When Cd2S3SeZn2 (Pmm2, No. 25) is calculated with DFT (PBEsol), the cell volume V is 181.3 Å³ and the number of formula units Z is 1.
When Cs2H4Sr (I4/mmm, No. 139) is calculated with DFT (PBEsol), the cell volume V (14 atoms) is 350.3 Å³.
When Br2Mn (P-3m1, No. 164) is calculated with r2SCAN+U+rVV10, the cell volume V is 716.9 Å³, the number of formula units Z is 9 and the volume per atom is 26.55 Å³.
We ran DFT (r2SCAN) on Al2Li3Rh (P3m1, No. 156) and found that its cell volume V is 83.04 Å³ and its number of atoms in the cell is 6.
We ran DFT (r2SCAN) on BaCl2O4 (C2, No. 5) and found that its cell volume V (14 atoms) is 258.9 Å³ and its volume per atom is 18.49 Å³.
We ran DFT (r2SCAN) on BiKO6Zr2 (R3, No. 146) and found that its cell volume V (hexagonal axes) is 431.1 Å³, its number of atoms in the cell is 30 and its volume per atom is 14.37 Å³.
When Co4Ge2Ni (R-3m, No. 166) is calculated with DFT (r2SCAN) (remark: doubtful), the cell volume V (hexagonal axes, Z = 3) is 252.2 Å³.
We ran PET-OMat-S (machine-learned potential) on ordered Ta0.5Nb0.5C (P4/mmm, No. 123) and found that its cell volume V is 45.31 Å³, its number of atoms in the cell is 4 and its volume per atom is 11.33 Å³.
When Co7Rh (Imm2, No. 44) is calculated with DFT (PBEsol), the cell volume V is 174.2 Å³, the number of atoms in the cell is 16 and the volume per atom is 10.88 Å³.
We ran PBEsol+U on LiNbO3-type ZnSnO3 (R3c) and found that its cell volume V (hexagonal axes) is 339.3 Å³ and its number of formula units Z is 6.
When TaMnIrTl (F-43m) is calculated with r2SCAN+rVV10, the cell volume V is 251.1 Å³ and the number of formula units Z is 4.
We ran DFT (PBEsol) on Ir7Ni3 (C2/m, No. 12) and found that its cell volume V is 262.5 Å³, its number of formula units Z is 2 and its volume per atom is 13.12 Å³.